Q: What does r²SCAN+U give for VF5 [C2221, orthorhombic]?
A: The volume of the unit cell is 321.4 Å³ and the number of formula units Z is 4.

Task: estimate the SG4 result for CaGaSi [Imma].
Answer: unit cell volume (Z = 4) 224.5 Å³

Task: estimate the r²SCAN result for Ho3Ni6Ge2 [Im-3m].
Answer: unit-cell volume 670.1 Å³, number of formula units Z 4 and volume per atom 15.23 Å³

Q: What does r²SCAN give for NaSbN2 [I-42d]?
A: The conventional cell volume (16 atoms) is 246.6 Å³.

Q: What does SevenNet-l3i5 (machine-learned potential) give for Sb2Te3 [R-3c, rhombohedral]?
A: The conventional cell volume (hexagonal axes, 30 atoms) is 1136 Å³ and the volume per atom is 37.86 Å³.

Task: estimate the rev-vdW-DF2 result for Te2As2S [R-3m, rhombohedral].
Answer: unit cell volume (hexagonal axes) 383.5 Å³ and number of formula units Z 3

Task: estimate the r²SCAN result for Ta7NbC2N2 [Pm].
Answer: unit cell volume 163.5 Å³ and number of atoms in the cell 12

Task: estimate the r²SCANh result for Ba2SmNbO6 [Fm-3m, cubic].
Answer: volume of the unit cell 624.4 Å³ and number of formula units Z 4